Simulation summary

Formula  Space group  Theory  Result
ZrMn6Ge6  P6/mmm  DFT-r2SCAN  cell volume 183.8 Å³; number of formula units Z 1
LaNiO3  Imma  r²SCAN+rVV10  cell volume (20 atoms) 220.1 Å³
LaPdCu  Pnma  DFT-r2SCAN  cell volume 251.2 Å³; number of atoms in the cell 12
hexagonal BeGdGe  P63/mmc, #194  DFT-r2SCAN  cell volume (6 atoms) 110.8 Å³